(11-1) HgCu<sub>2</sub>GeSeS<sub>3</sub> surface in Cm, no. 8, terminated by a half-occupied layer of Hg, with S and Cu beneath, from the bulk band edges / HSE06 hybrid DFT / surface EA: 4.61 eV